Simulation summary

compound  space group  theory  (1/ρ)(dρ/dT) at 300 K [% per K]  electrical resistivity at 77 K [uOhm cm]  8 nm wire resistivity at 300 K along the best of three axes [uOhm cm]  current-weighted MFP at 300 K [nm]  τ<sub>Drude</sub> (300 K) [fs]  electronic contribution to the thermal conductivity at 300 K (Wiedemann–Franz law) [W m-1 K-1]
LaPtGa<sub>6</sub>  P4/mmm, #123  DFT-r2SCAN  0.35  4.1  35  8.7  9.7  33
HfTiN<sub>2</sub>  R-3m, #166  PBEsol with spin–orbit coupling  0.43  1.6  25  4.3  5.4  42
ZrNiBi  F-43m  PBEsol with spin–orbit coupling  0.35  11  65  2.5  5.5  13
Ti<sub>6</sub>Sn<sub>2</sub>As  P-62m, #189  DFT-r2SCAN  0.38  7.5  34  5.6  19  13
cubic platinum dibismuthide  -  PBEsol with spin–orbit coupling  0.34  8.0  110  16  29  20
Hf<sub>4</sub>BN<sub>3</sub>  Pm-3m, #221  DFT-r2SCAN  0.43  2.7  32  6.9  7.1  35
Ti3CSe  Cmcm  DFT-r2SCAN  0.41  6.3  70  4.5  13  12
dinickel boride (Ni<sub>2</sub>B)  I4/mcm, #140  DFT-r2SCAN  0.42  0.76  12  11  23  90
Ta<sub>4</sub>WMo  P4/mmm, #123  DFT-r2SCAN  0.36  2.1  18  6.5  8.5  57
ullmannite-type PdSbS  -  PBEsol with spin–orbit coupling  0.37  7.8  110  8.7  13  14